## tetragonal As3Ca2InRh4 (No. 115)
r2SCAN meta-GGA results
energy above hull (E_hull): 82 meV/atom
E_coh: 4.48 eV/atom
Fermi-level density of states: 0.38 per eV per atom
γ_band: 9.0 mJ/(mol K²)
D_calc: 7.51 g/cm3

## monoclinic MoN3Pu (No. 11)
r2SCAN meta-GGA results
energy above hull (E_hull): 31 meV/atom
E_coh: 5.63 eV/atom
Fermi-level density of states: 0.13 per eV per atom
γ_band: 1.50 mJ/(mol K²)
D_calc: 8.37 g/cm3
formation energy with SOC: -0.984 eV/atom

## Sr2PtAlO6 (P-1)
r2SCAN meta-GGA results
energy above hull (E_hull): 6 meV/atom
E_coh: 5.32 eV/atom
Fermi-level density of states: 0.49 per eV per atom
γ_band: 11.7 mJ/(mol K²)
D_calc: 7.11 g/cm3
formation energy with SOC: -2.355 eV/atom

## Sc11Pt4Al9 (Cmmm)
r2SCAN meta-GGA results
energy above hull (E_hull): 5 meV/atom
E_coh: 4.97 eV/atom
Fermi-level density of states: 0.43 per eV per atom
γ_band: 24.5 mJ/(mol K²)
D_calc: 5.53 g/cm3
formation energy with SOC: -0.823 eV/atom

## triclinic Ba2O6OsPb (No. 2)
r2SCAN meta-GGA results
energy above hull (E_hull): 49 meV/atom
E_coh: 5.21 eV/atom
Fermi-level density of states: 0.37 per eV per atom
γ_band: 8.7 mJ/(mol K²)
D_calc: 8.02 g/cm3
formation energy with SOC: -1.983 eV/atom

## MgTi3Rh4 (R-3m)
r2SCAN meta-GGA results
energy above hull (E_hull): 22 meV/atom
E_coh: 5.49 eV/atom
Fermi-level density of states: 1.14 per eV per atom
γ_band: 21.44 mJ/(mol K²)
D_calc: 8.17 g/cm3

## orthorhombic Co2GaLa (No. 51)
r2SCAN meta-GGA results
energy above hull (E_hull): 55 meV/atom
E_coh: 4.35 eV/atom
Fermi-level density of states: 0.82 per eV per atom
γ_band: 7.76 mJ/(mol K²)
D_calc: 7.40 g/cm3

## V2Ni3Pd4 (C2/m)
r2SCAN meta-GGA results
energy above hull (E_hull): 72 meV/atom
E_coh: 4.58 eV/atom
Fermi-level density of states: 0.84 per eV per atom
γ_band: 17.73 mJ/(mol K²)
D_calc: 10 g/cm3

## tetragonal FeGa3Ni12 (No. 123)
r2SCAN meta-GGA results
energy above hull (E_hull): 0.0 meV/atom
E_coh: 4.56 eV/atom
Fermi-level density of states: 0.49 per eV per atom
γ_band: 18.4 mJ/(mol K²)
D_calc: 9.13 g/cm3

## orthorhombic GeTa (No. 71)
r2SCAN meta-GGA results
energy above hull (E_hull): 89 meV/atom
E_coh: 6.16 eV/atom
Fermi-level density of states: 0.21 per eV per atom
γ_band: 1.00 mJ/(mol K²)
D_calc: 12.13 g/cm3
formation energy with SOC: -0.253 eV/atom

## orthorhombic Mg2Ni5P3 (No. 36)
r2SCAN meta-GGA results
energy above hull (E_hull): 74 meV/atom
E_coh: 4.21 eV/atom
Fermi-level density of states: 0.51 per eV per atom
γ_band: 12.0 mJ/(mol K²)
D_calc: 5.77 g/cm3

## monoclinic Na4O8PaPd3 (No. 12)
r2SCAN meta-GGA results
energy above hull (E_hull): 85 meV/atom
E_coh: 4.58 eV/atom
Fermi-level density of states: 0.06 per eV per atom
γ_band: 2.4 mJ/(mol K²)
D_calc: 6.07 g/cm3
formation energy with SOC: -1.736 eV/atom

## tetragonal Fe2IrNi9 (No. 123)
r2SCAN meta-GGA results
energy above hull (E_hull): 26 meV/atom
E_coh: 4.93 eV/atom
Fermi-level density of states: 0.87 per eV per atom
γ_band: 24.7 mJ/(mol K²)
D_calc: 10.34 g/cm3
formation energy with SOC: -0.067 eV/atom

## monoclinic Ag3Se2Te (No. 11)
r2SCAN+rVV10 results
energy above hull (E_hull): 68 meV/atom
E_coh: 2.93 eV/atom
Fermi-level density of states: 0.36 per eV per atom
γ_band: 5.16 mJ/(mol K²)
D_calc: 6.94 g/cm3
formation energy with SOC: -0.029 eV/atom

## orthorhombic Cu5FePt6 (No. 71)
r2SCAN meta-GGA results
energy above hull (E_hull): 9 meV/atom
E_coh: 5.07 eV/atom
Fermi-level density of states: 0.44 per eV per atom
γ_band: 12.6 mJ/(mol K²)
D_calc: 15.77 g/cm3
formation energy with SOC: -0.206 eV/atom

## monoclinic In2Pd8Zr (No. 12)
r2SCAN meta-GGA results
energy above hull (E_hull): 86 meV/atom
E_coh: 4.52 eV/atom
Fermi-level density of states: 0.45 per eV per atom
γ_band: 11.7 mJ/(mol K²)
D_calc: 10.89 g/cm3

## monoclinic Ag3InSr (No. 8)
r2SCAN meta-GGA results
energy above hull (E_hull): 66 meV/atom
E_coh: 2.79 eV/atom
Fermi-level density of states: 0.38 per eV per atom
γ_band: 4.45 mJ/(mol K²)
D_calc: 7.17 g/cm3

## V2Mn (Cmcm)
r2SCAN meta-GGA results
energy above hull (E_hull): 14 meV/atom
E_coh: 4.33 eV/atom
Fermi-level density of states: 0.51 per eV per atom
γ_band: 3.60 mJ/(mol K²)
D_calc: 6.89 g/cm3

## monoclinic Bi5Pd2Sr5 (No. 12)
r2SCAN+rVV10 results
energy above hull (E_hull): 6 meV/atom
E_coh: 3.53 eV/atom
Fermi-level density of states: 0.25 per eV per atom
γ_band: 7.1 mJ/(mol K²)
D_calc: 7.43 g/cm3
formation energy with SOC: -0.907 eV/atom

## tetragonal IrPdSb (No. 129)
r2SCAN meta-GGA results
energy above hull (E_hull): 100 meV/atom
E_coh: 4.83 eV/atom
Fermi-level density of states: 0.17 per eV per atom
γ_band: 1.17 mJ/(mol K²)
D_calc: 13.01 g/cm3
formation energy with SOC: -0.215 eV/atom

## LaY4Se5 (R-3m)
r2SCAN meta-GGA results
energy above hull (E_hull): 3 meV/atom
E_coh: 5.36 eV/atom
Fermi-level density of states: 0.53 per eV per atom
γ_band: 12.6 mJ/(mol K²)
D_calc: 5.97 g/cm3

## orthorhombic CrFe5Rh6 (No. 71)
r2SCAN meta-GGA results
energy above hull (E_hull): 15 meV/atom
E_coh: 5.16 eV/atom
Fermi-level density of states: 0.49 per eV per atom
γ_band: 13.9 mJ/(mol K²)
D_calc: 9.72 g/cm3

## Zr6Pd16Al7 (Fm-3m)
r2SCAN meta-GGA results
energy above hull (E_hull): 0.0 meV/atom
E_coh: 5.18 eV/atom
Fermi-level density of states: 0.52 per eV per atom
γ_band: 35.4 mJ/(mol K²)
D_calc: 8.66 g/cm3

## monoclinic AgBr8Ce2 (No. 12)
r2SCAN+rVV10 results
energy above hull (E_hull): 17 meV/atom
E_coh: 3.81 eV/atom
Fermi-level density of states: 0.91 per eV per atom
γ_band: 23.5 mJ/(mol K²)
D_calc: 5.22 g/cm3